First-principles data

Q: What does GGA-PBEsol give for B2 nitinol in Pm-3m?
A: The cell volume (2 atoms) is 26.13 Å³.

Q: What does revPBE give for PtCoCu2Al4 intermetallic in Pmm2?
A: The cell volume (8 atoms) is 107.5 Å³.